DFT results

| formula | method | shortest distance across [Å] | interface dipole [eV] |
|---|---|---|---|
| monoclinic BiVO4(11-1) covered by orthorhombic NbB(010), lattice match 4 | r2SCAN+rVV10 | 1.99 | 0.200 |